Computed values

Bi2Ru2O7 in Fd-3m, double counting: following, bands: r2scan, kelvin: 600 by r2SCAN+DMFT at 600 K => magnetic ions' share of the states at the poorer edge of the gap by DMFT, taken as 0 if there is no gap or a wide band sets it 0.00 %, quasiparticle weight by DMFT 0.52
Ba2Fe3PdAs4 in P42/mcm, double counting: fixed, bands: r2scan, kelvin: 600 by r2SCAN+DMFT at 600 K with a fixed double counting => magnetic ions' share of the states at the poorer edge of the gap by DMFT, taken as 0 if there is no gap or a wide band sets it 0.00 %
MnFeN2 in I-42d, double counting: following, bands: r2scan, kelvin: 600 by r2SCAN+DMFT at 600 K => magnetic ions' share of the states at the poorer edge of the gap by DMFT, taken as 0 if there is no gap or a wide band sets it 0.00 %
Ti4Mn2O in Fd-3m, double counting: fixed, bands: r2scan, kelvin: 600 by r2SCAN+DMFT at 600 K with a fixed double counting => magnetic ions' share of the states at the poorer edge of the gap by DMFT, taken as 0 if there is no gap or a wide band sets it 0.00 %
Ti4Ta7Mn in P4/mmm by r2SCAN+DMFT at 600 K with a fixed double counting => magnetic ions' share of the states at the poorer edge of the gap by DMFT, taken as 0 if there is no gap or a wide band sets it 0.00 %
φ-Mn3Al10 by PBEsol+DMFT at 600 K with a fixed double counting => magnetic ions' share of the states at the poorer edge of the gap by DMFT, taken as 0 if there is no gap or a wide band sets it 0.00 %, mean lasting moment of the Mn atoms by DMFT 1.09 μB
Fe4RhPd in P3m1, double counting: fixed, bands: r2scan, kelvin: 600 by r2SCAN+DMFT at 600 K with a fixed double counting => magnetic ions' share of the states at the poorer edge of the gap by DMFT, taken as 0 if there is no gap or a wide band sets it 0.00 %, mean lasting moment of the Fe atoms by DMFT 2.49 μB
TaMo2O6 in P42nm by r2SCAN+DMFT at 600 K => magnetic ions' share of the states at the poorer edge of the gap by DMFT, taken as 0 if there is no gap or a wide band sets it 62 %
Sr2Nb5O9 in P4/mmm by PBEsol+DMFT at 600 K => magnetic ions' share of the states at the poorer edge of the gap by DMFT, taken as 0 if there is no gap or a wide band sets it 0.00 %
Fe4GaAl3 in Im-3m, double counting: fixed, bands: pbesol, kelvin: 600 by PBEsol+DMFT at 600 K with a fixed double counting => magnetic ions' share of the states at the poorer edge of the gap by DMFT, taken as 0 if there is no gap or a wide band sets it 0.00 %
FeSn2 in I4/mcm, double counting: fixed, bands: r2scan, kelvin: 600 by r2SCAN+DMFT at 600 K with a fixed double counting => magnetic ions' share of the states at the poorer edge of the gap by DMFT, taken as 0 if there is no gap or a wide band sets it 0.00 %
SrTiSi4N7 in P63mc, double counting: following, bands: pbesol, kelvin: 600 by PBEsol+DMFT at 600 K => magnetic ions' share of the states at the poorer edge of the gap by DMFT, taken as 0 if there is no gap or a wide band sets it 85 %
Li3Ca2Ni3N3 in P2/m, double counting: fixed, bands: r2scan, kelvin: 600 by r2SCAN+DMFT at 600 K with a fixed double counting => magnetic ions' share of the states at the poorer edge of the gap by DMFT, taken as 0 if there is no gap or a wide band sets it 0.00 %
TiMnRuGa in F-43m, double counting: fixed, bands: pbesol, kelvin: 600 by PBEsol+DMFT at 600 K with a fixed double counting => magnetic ions' share of the states at the poorer edge of the gap by DMFT, taken as 0 if there is no gap or a wide band sets it 0.00 %
L10 FeNi by r2SCAN+DMFT at 600 K with a fixed double counting => magnetic ions' share of the states at the poorer edge of the gap by DMFT, taken as 0 if there is no gap or a wide band sets it 0.00 %, mean lasting moment of the Fe atoms by DMFT 2.00 μB
KSr5Ti4V2N12 in P4mm, double counting: fixed, bands: r2scan, kelvin: 600 by r2SCAN+DMFT at 600 K with a fixed double counting => magnetic ions' share of the states at the poorer edge of the gap by DMFT, taken as 0 if there is no gap or a wide band sets it 0.00 %
NbSe4 in P4/mcc by r2SCAN+DMFT at 600 K with a fixed double counting => magnetic ions' share of the states at the poorer edge of the gap by DMFT, taken as 0 if there is no gap or a wide band sets it 0.00 %
CsMn4AsS3 in Cmcm, double counting: following, kelvin: 600 by PBEsol+DMFT at 600 K => magnetic ions' share of the states at the poorer edge of the gap by DMFT, taken as 0 if there is no gap or a wide band sets it 29 %
Li4Fe3CoAs4 in P-42m, double counting: fixed, bands: r2scan, kelvin: 600 by r2SCAN+DMFT at 600 K with a fixed double counting => magnetic ions' share of the states at the poorer edge of the gap by DMFT, taken as 0 if there is no gap or a wide band sets it 0.00 %
LaCoNi4 in Cmmm, double counting: fixed, bands: pbesol, kelvin: 600 by PBEsol+DMFT at 600 K with a fixed double counting => magnetic ions' share of the states at the poorer edge of the gap by DMFT, taken as 0 if there is no gap or a wide band sets it 0.00 %
Ru2WO6 in P-421m, double counting: fixed, bands: pbesol, kelvin: 600 by PBEsol+DMFT at 600 K with a fixed double counting => magnetic ions' share of the states at the poorer edge of the gap by DMFT, taken as 0 if there is no gap or a wide band sets it 0.00 %
TiVN2 in I41/amd, double counting: following, bands: r2scan, kelvin: 600 by r2SCAN+DMFT at 600 K => magnetic ions' share of the states at the poorer edge of the gap by DMFT, taken as 0 if there is no gap or a wide band sets it 0.00 %
Ti4CrAl3 in P4/mmm, double counting: fixed, bands: pbesol, kelvin: 600 by PBEsol+DMFT at 600 K with a fixed double counting => magnetic ions' share of the states at the poorer edge of the gap by DMFT, taken as 0 if there is no gap or a wide band sets it 0.00 %
Fe2CoAl in Immm by r2SCAN+DMFT at 600 K with a fixed double counting => magnetic ions' share of the states at the poorer edge of the gap by DMFT, taken as 0 if there is no gap or a wide band sets it 0.00 %, mean lasting moment of the Fe atoms by DMFT 1.71 μB